DFT results

MgMnTe4 in P21/c
functional: r²SCAN+rVV10
cell volume V (12 atoms): 339.7 Å³
volume per atom: 28.31 Å³

NbAl2 in Fm-3m
functional: DFT (r2SCAN)
unit cell volume (Z = 4): 241.4 Å³

RhCuAl4 in I422
functional: DFT (PBEsol)
volume of the unit cell: 179.6 Å³
number of atoms in the cell: 12

ErMgNi4 in F-43m
functional: DFT (PBE)
unit cell volume: 339.6 Å³
number of atoms in the cell: 24

BiInF8 in C2/m
functional: HSE06+D3
unit cell volume (40 atoms): 719.6 Å³
volume per atom: 17.99 Å³

Rb2BeCdAs2 in P-4m2
functional: DFT (PBEsol)
volume of the conventional unit cell (6 atoms): 156.4 Å³
volume per atom: 26.06 Å³

Al3P2Sb in P-4m2
functional: vdW-DF-cx
unit-cell volume: 283.8 Å³
number of atoms in the cell: 12
volume per atom: 23.65 Å³

Si5Ge2Sn3 in Cm
functional: MACE-MPA-0 (machine-learned potential)
unit cell volume: 495.9 Å³
number of formula units Z: 2